Formula	Space group	Case	Functional	Bethe-Salpeter binding energy E_b of the first singlet exciton [eV]	E(first bright exciton) − E(S_1) [meV]	First bright exciton's total oscillator strength [per nm³]	f_osc (first bright exciton, optimal polarization) [per nm³]	ΔE_ST [meV]
cubic GeBr₂Cl₂	F-43m, No. 216	gap: HSE06	the Bethe-Salpeter equation (on r²SCAN's bands)	1.358	488	0.75	0.8	346.5